Simulation summary

- chalcopyrite CuGaTe2 in I-42d: r²SCAN+rVV10 total spin moment 0.00 μB/formula unit
- CdCu2Nd2 in #65: r²SCAN (remark: 4f moments left out) total spin moment 0.00 μB/formula unit
- Ti5GaInSb7 in #160: LDA (remark: another spin order may be lower) total spin moment 1.50 μB/formula unit
- Co7Pd in #69: r²SCAN (remark: another spin order may be lower) total spin moment 13.27 μB/formula unit
- Heusler GaCo2V: MVS total spin moment 2.02 μB/formula unit
- TiCrSi3C5 in #156: r²SCAN+rVV10 (remark: another spin order may be lower) total spin moment 2.0 μB/formula unit
- Ti2ZrN4 in #63: HSE06 total spin moment 0.00 μB/formula unit
- Y4Mg3Rh2 in P2/m: r²SCAN total spin moment 0.00 μB/formula unit
- YSbP4 in #11: r²SCAN total spin moment 0.00 μB/formula unit
- Fe4TiHf in #164: PBE total spin moment 5.69 μB/formula unit
- Fe2CaS4 in #14: r²SCAN total spin moment 0.00 μB/formula unit
- Ir5Ti4Y in #123: r²SCAN total spin moment 0.34 μB/formula unit
- VZrSi in #129: r²SCAN total spin moment 0.00 μB/formula unit
- HBO2 in P212121: r²SCAN total spin moment 0.00 μB/formula unit
- Rb2Mn3S4 in Ibam: PBE total spin moment 15.00 μB/formula unit
- Sc4Pt3Ga in R-3m: r²SCAN total spin moment 0.00 μB/formula unit